DFT results

Bi₂Ga₂Ca [R-3m, No. 166] by r²SCAN+rVV10 -> real dielectric function ε_1(633 nm) 19, ε_2 at 633 nm 16
CaAg2O4 [I41/a], temperature: 300, mass of: Ca, mass: 200.6 by Boltzmann equation in r²SCAN+U, with Ca's mass set to 200.6 -> fraction of κ_L due to wave-like tunneling at room temperature from the r2SCAN+U Boltzmann transport equation with one element's atomic mass altered 2.87 %, τ_4ph⁻¹/τ_tot⁻¹ of heat-carrying modes (300 K, BTE, r²SCAN+U, modified mass for one element) 4.7 %, phonon mean free path at 50% cumulative lattice thermal conductivity at room temperature (BTE, r2SCAN+U, one element's mass changed) 78.1 nm, a-axis lattice thermal conductivity at room temperature (BTE, r2SCAN+U, atomic mass of one element modified) 7.76 W/m·K, r2SCAN+U phonon thermal conductivity in the b direction at room temperature from the Boltzmann transport equation with one element's atomic mass changed 7.76 W/m·K, κ_ph ∥ c (300 K, phonon BTE, r2SCAN+U, mass of one atomic species changed) 8.63 W/m·K
Mo₂Fe₂Ca₃O₁₂ [P1, No. 1] by r²SCAN+U -> elastic stiffness constant C24 1.8 GPa, elastic stiffness constant C25 -0.4 GPa, elastic stiffness constant C26 8.3 GPa, elastic stiffness constant C34 1.5 GPa, elastic stiffness constant C35 -3.4 GPa, elastic stiffness constant C36 5.8 GPa
Co3Mn3V2O16 [P1] by r²SCAN+U -> number of 3d electrons per cobalt atom in filled states 7.1, occupied Co 3d band centre relative to the VBM -2.57 eV, number of 3d electrons per manganese atom in filled states 4.8, occupied Mn 3d band centre relative to the VBM -3.95 eV, number of 3d electrons per vanadium atom in filled states 2.8, occupied V 3d band centre relative to the VBM -3.88 eV
Al₂NiS₄ [C2/m, No. 12] by DFT-PBEsol -> magnetic moment 0.00 μB/atom
Ir₂Ta₃ [P4/mmm, No. 123] by PET-OMAD-S (machine-learned potential) -> Voigt–Reuss–Hill shear modulus 69.28 GPa, E_Hill 190.1 GPa, C11 392.5 GPa, C12 134.6 GPa, C13 202.8 GPa, C33 369.1 GPa
laitakarite (Bi₄Se₃) [R-3m, No. 166] by r²SCAN+rVV10 -> ⟨q_Bader⟩(Bi) 0.58 e, ⟨q_Bader⟩(Se) -0.77 e
SnAuPd₂ [Fm-3m, No. 225] by SevenNet-0 (machine-learned potential) -> lowest Γ-point phonon frequency excluding acoustic modes (imaginary reported as negative) 69.22 cm⁻¹
RuNiY₆ [Pmc2₁, No. 26] by DFT-r2SCAN -> Ni atomic magnetic moment μ(Ni) 0.04 μB
PtSeS on WSe2 by r²SCAN+rVV10 with HSE06 band edges -> conduction band offset E_c(PtSeS) − E_c(WSe₂) -0.970 eV
Immm K2PtS2(011) on P3121 Se(10-10) by r²SCAN+rVV10 -> work of separation W_sep 0.341 J m-2, shortest interatomic distance across the interface 2.89 Å, interface dipole -1.13 eV
Ga₄Ni₄La₃ [I-43m, No. 217] by DFT-r2SCAN (remark: metallic, and in good metals electrons carry most of the heat) -> ratio of bulk modulus to shear modulus 2.44, v_l 4.47 km s⁻¹, shear sound velocity 2.30 km s⁻¹, average sound speed v_avg 2.58 km s⁻¹, Θ_D 288 K, theoretical minimum κ_L 0.71 W/m·K
HAsTeO₅ [P2₁/c, No. 14] by r²SCAN+rVV10 -> max. phonon frequency 2938 cm⁻¹, highest LO phonon frequency at Γ 2937 cm⁻¹, arithmetic mean of the phonon frequencies 535 cm⁻¹, equivalent Debye temperature for the first phonon frequency moment 1026 K, largest gap in the phonon spectrum 1636 cm⁻¹, ZPVE 99.5 meV per atom
V₃N₂ [Pmn2₁, No. 31] by DFT-r2SCAN -> max. atomic moment 0.55 μB, μ_0M_s 0.00 T, absolute spin polarisation at the Fermi level 0.00 %
InNi₃ [P6₃/mmc, No. 194] by PET-OMat-S (machine-learned potential) -> lowest Γ-point phonon frequency excluding acoustic modes (imaginary reported as negative) 79.18 cm⁻¹
NiMn3O8 [R-3m] by r²SCAN+U -> maximum spin moment within an atomic sphere 2.69 μB
hafnium indium carbide MAX phase by TM -> V/N 17.3 Å^3/atom
Ni4PdCu4 [I4/mmm] by DFT-r2SCAN -> average Bader volume of Ni 11.0 Å^3, average Bader volume of Pd 15.2 Å^3, average Bader volume of Cu 11.0 Å^3
NpOBr [P4/nmm, No. 129] by r²SCAN+rVV10 -> electron DOS effective mass 6.7 m_0, N_c at room temperature 4.3e+20 cm⁻³, energy difference from the first conduction band to the next with the same spin 0.06 eV, hole effective mass m_h* 12 m_0, effective hole mass for density of states calculations 18 m_0, effective density of states in the valence band at room temperature 1.9e+21 cm⁻³
Ru₅WV₆ [Cmmm, No. 65] by DFT-r2SCAN -> V-projected spin moment magnitude from a calculation with spin-orbit coupling 0.62 μB, W-projected spin moment magnitude from a calculation with spin-orbit coupling 0.26 μB, Ru-projected spin moment magnitude from a calculation with spin-orbit coupling 0.16 μB, net spin moment μ_S from a spin-orbit calculation 3.00 μB per formula unit
Mg2CdI6 [C2/m], at 4 GPa by rev-vdW-DF2 -> V/N 30.3 Å^3/atom
CdF2·2H2O [I-4m2], (100) surface by r²SCAN+rVV10 -> surface energy per unit area 0.38 J m-2
ZnBeTe₂ [P-4m2, No. 115] by DFT-r2SCAN -> ΔH_mix relative to ZnTe (F-43m) and BeTe (F-43m) 19.23 meV per atom
NiTaGe [Pnma, No. 62] by DFT-r2SCAN -> number of 5d electrons per tantalum atom in filled states 4.1, mean energy of the filled tantalum 5d states measured from the Fermi level -2.80 eV, number of 3d electrons per nickel atom in filled states 8.9, mean energy of the filled nickel 3d states measured from the Fermi level -2.43 eV, number of 4s electrons per germanium atom in filled states 1.3, mean energy of the filled germanium 4s states measured from the Fermi level -10.17 eV
Zn₂Mg₃S₃Se₂ [R3m, No. 160], uniaxial strain ε = -2.25% along [1-100] by DFT-PBEsol -> length of lattice vector a 3.939 Å, lattice constant c 49.09 Å, ρ_calc 3.402 g/cm3, mean NN distance 2.386 Å, shortest Mg–neighbor distance in the first coordination shell 2.426 Å, distance from Mg to its farthest first-shell neighbor 2.579 Å
RhTeCl [C2/m], electrons by r²SCAN+SOC (remark: The undoped crystal's own electrons and holes change the coefficient by 10 μV/K or more up to 10¹⁹ per cm³ at 900 K, and the second set's often at heavier doping and lower temperature too. Those values hang on the gap, and on giving electrons and holes the same relaxation time. r2SCAN usually makes a gap too narrow. HSE06 gives these bands a gap of 1.63 eV) -> thermopower S with 1e+18 carriers/cm³ at room temperature -586 uV/K, thermopower S with 1e+19 carriers/cm³ at room temperature -389 uV/K, thermopower S with 1e+20 carriers/cm³ at room temperature -205 uV/K, thermopower S with 1e+21 carriers/cm³ at room temperature -83 uV/K
KCr2Cl6 [P-31m] by r²SCAN+U+rVV10 -> hole effective mass m_h* in the (001) plane 18 m_0, hole effective mass along c 15 m_0
AgCuCdSiTe4 [I-4] by GW (G0W0@r²SCAN) -> spectral weight of the quasiparticle peak at the VBM 0.73, quasiparticle renormalization factor Z at the CBM 0.77
Al₂PdFe [Pm-3m, No. 221] by DFT-r2SCAN (remark: the magnetic order is undecided) -> max. atomic moment 1.30 μB, μ_0M_s 0.09 T, absolute spin polarisation at the Fermi level 6 %, energy gain of the FM state over the most stable alternative spin configuration -143 meV per magnetic atom
junction between AlₓGa₁₋ₓAs (x = 0.1875) and AlₓGa₁₋ₓAs (x = 0.8125) grown on GaAs(001) by HSE06+SOC -> conduction band offset E_c(Al₀.₈₁₂₅Ga₀.₁₈₇₅As) − E_c(Al₀.₁₈₇₅Ga₀.₈₁₂₅As) 0.067 eV, valence band offset E_v(Al₀.₁₈₇₅Ga₀.₈₁₂₅As) − E_v(Al₀.₈₁₂₅Ga₀.₁₈₇₅As) 0.366 eV, calculated E_g(Al₀.₁₈₇₅Ga₀.₈₁₂₅As) 1.534 eV, calculated E_g(Al₀.₈₁₂₅Ga₀.₁₈₇₅As) 1.967 eV
Pu₃NpRb₃S₈ [R-3m, No. 166] by r²SCAN+rVV10 -> m_e* in the ab plane 2.4 m_0
Al₉Pd₂Sr₃ [Immm, No. 71] by DFT-PBEsol -> heat of formation -0.42 eV per atom